Calculated properties

1. MgZn2-type Cd2Ca: r²SCAN unit cell volume (12 atoms) 299.2 Å³
2. IrHf4Si [P4/mcc, no. 124]: r²SCAN unit cell volume 230.5 Å³, number of atoms in the cell 12, volume per atom 19.21 Å³
3. As2Se3 [P21/c, no. 14]: SevenNet-l3i5+D3(BJ) (machine-learned potential) unit cell volume (Z = 4) 478.5 Å³
4. MoCrC [I-4m2, no. 119]: GGA-PBEsol unit cell volume 131.2 Å³, number of formula units Z 4
5. MoNbHfS6 [R3, no. 146]: r2SCAN+rVV10 (remark: not the ground state) unit cell volume (hexagonal axes, 27 atoms) 552.4 Å³
6. W3Mo5 [P4mm]: GGA-PBEsol unit cell volume 123.6 Å³, number of formula units Z 1
7. SmNi2Sb2 [I4/mmm]: GGA-PBEsol (remark: not the ground state) unit cell volume 197.4 Å³, number of formula units Z 2
8. orthorhombic Sb2Se3 [Pnma, no. 62]: LDA unit cell volume 522.4 Å³, number of formula units Z 4, volume per atom 26.12 Å³